Simulation summary

potarite (PdHg) in P4/mmm | DFT-r2SCAN | resistivity times mean free path along worst axis 15.0 ×10⁻¹⁶ Ω m²
Cd2Hg2ZnS5 in I-4m2 | DFT-PBEsol (remark: without LO-TO splitting) | top optical phonon 291 cm⁻¹
Hf2Pd2Au in Cmcm | DFT-r2SCAN | field gradient's asymmetry (Hf) 0.89 | quadrupole coupling size (Hf) 475 MHz | highest NQR line (Hf) 93.1 MHz | field gradient Vzz (Pd) -4.24 ×10²¹ V/m² | field gradient's asymmetry (Pd) 0.11
RbTl2U3Se8 in Cm | r2SCAN+rVV10 | states at the Fermi level per eV per atom of its element (Tl 6s) 0.003 | states at the Fermi level per eV per atom of its element (Tl 6p) 0.005 | states at the Fermi level per eV per atom of its element (U 6d) 0.031 | states at the Fermi level per eV per atom of its element (U 5f) 0.42 | states at the Fermi level per eV per atom of its element (Se 4p) 0.015
TiPt4Cu in F-43m, keeping the TiCo4Cu lattice | MACE-MPA-0 (machine-learned potential) | shear modulus (Hill average) 198.5 GPa | Young's modulus (Hill average) 550.5 GPa | elastic constant C11 969.0 GPa | elastic constant C12 728.9 GPa | elastic constant C44 278.0 GPa | Poisson's ratio (Hill average) 0.387
Lu4O4Se3 in Amm2 | DFT-r2SCAN | calculated band gap 1.32 eV
CoNi2Ge4 in R-3m | DFT-r2SCAN | lattice constant a 3.709 Å | lattice constant c 25.09 Å | density 7.777 g/cm³ | mean distance to the nearest neighbour 2.379 Å
SrAlF5 in P21/c, interstitial Sr, in the growth that favours it most | r2SCAN with HSE06 band edges (remark: further charges may be stable) | formation energy with Fermi level at valence band top (charge +2) -10.68 eV | formation energy with Fermi level at valence band top (charge +1) -2.29 eV | formation energy with Fermi level at valence band top (charge 0) 6.93 eV
RbUI6 in R-3 | DFT-HSE06 | calculated least direct gap 1.87 eV | calculated band gap with spin-orbit coupling 1.76 eV
W(110)/Y2Si2O7(111) stack | r2SCAN+rVV10 (remark: the interface didn't stay intact) | spacing 1.45 Å
La8Fe4Ti4SiAs3N12 in P4mm, double counting: fixed, bands: pbesol, kelvin: 600 | PBEsol+DMFT at 600 K with a fixed double counting | magnetic ions' share of the states at the poorer edge of the gap by DMFT, taken as 0 if there is no gap or a wide band sets it 0.00 %
Tl2Pa3Se8 in C2/m | r2SCAN+rVV10 | nearest neighbours (Pa–Se) 2.75 Å | nearest neighbours (Tl–Se) 3.21 Å
Na2TiWO6 in P4mm | DFT-r2SCAN | mean electron mass 0.50 electron masses
ScSiSe3 in R-3 | GLLB-SC | hole mass (harmonic mean over directions) 2.502 m_e
Fe4InGa in P-3m1, (1+1) SL | TASK | density of states within about 0.4 eV of the Fermi level 0.321 states/eV per atom | spin polarisation near the Fermi level -9.68 % | largest spin moment on one atom 2.676 μB
Ca2PtIn in Amm2 | DFT-r2SCAN | permittivity at 633 nm (ε1) -3.7 | permittivity at 633 nm (ε2) 7.0
Mo3Re2C in P4132 | DFT-r2SCAN | bulk modulus 327 GPa
Ag3Te in I4/mmm | DFT-r2SCAN | energy of formation 0.03 eV per atom
BaInAlTe4 in P4/nbm | r2SCAN+rVV10 | mean phonon frequency (Ba) 75 cm-1 | mean phonon frequency (In) 117 cm-1 | mean phonon frequency (Al) 273 cm-1 | mean phonon frequency (Te) 96 cm-1
Mg6HfS8 in Fm-3m, (100) face, outermost layer Mg2HfS4, subsurface Mg4S4, from the bulk band edges | DFT-r2SCAN | surface ionization energy 5.84 eV
AgCuZnPbSe4 in I-4 | DFT-PBEsol | lowest optical phonon at the zone centre (negative if imaginary) 42.24 cm⁻¹ | mean lattice thermal conductivity at 300 K 3.141 W/(m K) | lattice thermal conductivity across the c axis at 300 K 3.155 W/(m K) | lattice thermal conductivity along the c axis at 300 K 3.111 W/(m K) | mean lattice thermal conductivity at 300 K with a single isotope of each element 3.157 W/(m K)
Ca6GeO8 in Fm-3m, conduction electrons | HSE06+SOC | Seebeck coefficient at 900 K (doping 1e+18 per cm³) -526 μV/K | Seebeck coefficient at 900 K (doping 1e+19 per cm³) -329 μV/K | Seebeck coefficient at 900 K (doping 1e+20 per cm³) -149 μV/K
In3AlP2As2 in Amm2 | DFT-PBEsol | lowest optical phonon at the zone centre (negative if imaginary) 43.54 cm⁻¹
Au(111)/SnO(001) stack | r2SCAN+rVV10 (remark: this method failed its lab check) | work of separation 0.98 J/m² | work of adhesion (at most twice the metal's surface energy) 0.98 J/m² | contact angle 101 degrees